Al₂Ga₂N₃Sb [P3m1] by PET-OMat-S (machine-learned potential) -> unit cell volume (8 atoms) 119.1 Å³, volume per atom 14.88 Å³
ordered Ga₀.₇₅In₀.₂₅Sb [P3m1] by DFT-PBEsol -> unit cell volume 240.2 Å³, number of atoms in the cell 8, volume per atom 30.03 Å³
CSe2 [Cmce] by rVV10 (remark: doubtful: two programs disagree under rVV10) -> unit-cell volume (Z = 4) 334.4 Å³, volume per atom 27.87 Å³
BeSiP2 [I-42d] by PET-OMat-S (machine-learned potential) -> conventional cell volume (16 atoms) 269.7 Å³
KTi8O8N4 [P-3m1] by DFT-r2SCAN -> unit cell volume (Z = 1) 275.1 Å³
U₂O₂Se [P3̄m1] by DFT-r2SCAN -> unit-cell volume 94.20 Å³, number of formula units Z 1, volume per atom 18.84 Å³
Al₂GaIn₅As₈ [Amm2] by DFT-PBEsol -> cell volume V (32 atoms) 832.0 Å³
CdBeSiP₄ [I4̄] by r²SCAN+rVV10 -> cell volume V 259.0 Å³, number of atoms in the cell 14
GeZn₂PAs [P4mm] by PET-OMat-S (machine-learned potential) -> cell volume 104.5 Å³, number of atoms in the cell 5, volume per atom 20.90 Å³
layered NiLiO₂ [R3̄m] by PET-OMat-S (machine-learned potential) -> conventional cell volume (hexagonal axes) 104.1 Å³, number of formula units Z 3, volume per atom 8.674 Å³
Cr₂ScLiO₈ [I4̄m2] by DFT-r2SCAN -> unit cell volume (Z = 2) 275.8 Å³, volume per atom 11.49 Å³
ZrHfBa₂O₆ [P4/mmm] by DFT (LDA) -> unit cell volume 141.3 Å³, number of formula units Z 1
PtSn4-type Sn₄Ir by DFT-PBEsol -> unit cell volume (Z = 4) 455.1 Å³
ferroelectric LiNbO3 [R3c] by MACE-MPA-0 (machine-learned potential) -> unit cell volume (hexagonal axes, 30 atoms) 335.5 Å³
TiNb2Ru3 [P4/mmm] by HSE12s -> volume of the conventional unit cell 89.85 Å³, number of formula units Z 1
Mo₄TiS₈Se₂ [Cm] by rVV10 -> conventional cell volume (Z = 2) 574.3 Å³
WZ AlAs by DFT-PBEsol -> volume of the unit cell (Z = 2) 91.68 Å³
B20 OsSi by DFT-r2SCAN -> cell volume 107.7 Å³, number of atoms in the cell 8, volume per atom 13.46 Å³
cubic ZrPbO₃ by DFT-PBE -> conventional cell volume (Z = 1) 74.09 Å³, volume per atom 14.82 Å³
Nb3CoBi [P21/m] by DFT-r2SCAN -> volume of the conventional unit cell 185.9 Å³, number of atoms in the cell 10
CuHgBa₂O₄ [P4/mmm] by PET-OMat-S (machine-learned potential) -> cell volume 151.7 Å³, number of atoms in the cell 8, volume per atom 18.97 Å³
ZrHf₃C₂N₂ [P6̄m2] by DFT-PBEsol -> cell volume 95.59 Å³, number of formula units Z 1
BiCo₃Li₂O₈ [R3̄m] by DFT-PBEsol -> unit-cell volume (hexagonal axes, 42 atoms) 435.6 Å³, volume per atom 10.37 Å³
Ir₃V [P6₃/mmc] by MACE-MPA-0 (machine-learned potential) -> volume of the unit cell 112.3 Å³, number of atoms in the cell 8
Zn₃BeS₄ [P4̄3m] by DFT (LDA) -> unit cell volume (8 atoms) 138.3 Å³
Cs2RbCdF6 [C2/m] by SevenNet-0 (machine-learned potential) -> unit cell volume (Z = 2) 455.2 Å³
Ga₂CdGeAs₄ [I4̄2m] by DFT (LDA) -> unit cell volume (16 atoms) 372.1 Å³
In₂GeSe₅ [Pc] by r²SCAN+rVV10 -> volume of the conventional unit cell (Z = 8) 1832 Å³
Y₃DyLi₄S₈ [R3̄m] by DFT-r2SCAN -> unit cell volume (hexagonal axes) 979.7 Å³, number of formula units Z 3
AuGa2 [Fm-3m] by WC -> cell volume V (Z = 4) 231.8 Å³
SrSc4Ni5 [P4/mmm] by r²SCAN+rVV10 -> cell volume 167.0 Å³, number of formula units Z 1
Sn₄C₃Ge [P3m1] by rVV10 -> unit cell volume 157.7 Å³, number of atoms in the cell 8